Computed values

Task: estimate the r²SCAN+rVV10 result for tellurium (space group Pm-3m, #221) (non-spin-polarized).
Answer: formation energy 0.1 eV atom⁻¹
Experimentally, Te (amorphous) has a formation enthalpy of 0.117 eV/atom (298 K, amorphous precipitate).